Computed values

Q: What does HSE06, as a correction to r²SCAN+rVV10 give for the (0001) surface of HgMnCl4 (R-3m)?
A: The surface IP_HSE06 is 7.91 eV and the depth of the HSE06 conduction band edge below the vacuum level at the most stable surface is 4.52 eV.